Computed values

Formula & Space group & Theory & Remark & Result \\
\hline
monoclinic Co2IrPd & #11 & vdW-DF-C09 & another spin order may be lower & magnetic moment per formula unit 3.91 μB \\
orthorhombic KTi2N3 & #36 & DFT-r2SCAN & - & total spin moment per formula unit 0.00 μB \\
rhombohedral Np2H4S & #166 & DFT-r2SCAN & - & magnetic moment 0.00 μB per formula unit \\
Ti3Os5Ge2 & I4/m & DFT-r2SCAN & - & total magnetic moment 0.00 μB/formula unit \\
triclinic Ag3Cl2F2 & #2 & DFT-r2SCAN & the magnetic order is undecided & total spin moment 0.65 μB/formula unit \\
orthorhombic Ca5Sn2As6 & #55 & r²SCAN+rVV10 & - & net moment 0.00 μB per formula unit \\
rhombohedral NaYS2 (sodium yttrium sulfide) & #166 & r²SCAN+rVV10 & - & magnetic moment 0.00 μB/formula unit \\
rhombohedral Ti6W3Hg & #160 & r²SCAN+rVV10 & the magnetic order is undecided & net moment per formula unit 0.00 μB \\
cubic FePt (iron platinum) & #221 & DFT-PBE & not the ground state & magnetic moment 3.40 μB/formula unit \\
rhombohedral LaYCr2O6 & #146 & revPBE & - & magnetic moment 0.00 μB per formula unit \\
orthorhombic Cs2PbSn & #59 & r²SCAN+rVV10 & - & magnetic moment 0.00 μB/formula unit \\
monoclinic ZnInAsTe & #9 & HSE06+D3 & - & total magnetic moment 0.00 μB per formula unit \\
IrCo2Al & Immm & DFT-PBEsol & another spin order may be lower & magnetic moment per formula unit 3.41 μB \\
B2 CeAl & - & DFT-r2SCAN & - & total spin moment 0.00 μB per formula unit \\
cubic inverse perovskite Ba3SbN & - & DFT-PBE & - & magnetic moment 0.00 μB/formula unit \\
orthorhombic WMn2B4 & #71 & DFT-r2SCAN & - & total magnetic moment 4.21 μB/formula unit \\
orthorhombic MnOsCoNi5 & #25 & DFT-PBEsol & another spin order may be lower & total spin moment per formula unit 6.08 μB \\
orthorhombic InNbF5 & #74 & DFT-r2SCAN & - & net moment 0.00 μB/formula unit \\
trigonal TlCdCrCl6 & #149 & DFT-r2SCAN & another spin order may be lower & net magnetic moment per formula unit 3.00 μB \\
monoclinic Zr2VS4 & #12 & DFT-r2SCAN & - & total spin moment 0.00 μB/formula unit \\
SrCaMnSb2 & Cc & DFT-r2SCAN & - & total spin moment 0.00 μB/formula unit \\
CuCrSi2O6 & C222 & DFT-r2SCAN & another spin order may be lower & magnetic moment 3.0 μB/formula unit \\
cubic KBaCoF6 & #216 & r²SCAN+U & - & net moment 0.00 μB per formula unit \\
cubic PtGeSe & #198 & DFT-r2SCAN & - & total spin moment 0.00 μB per formula unit \\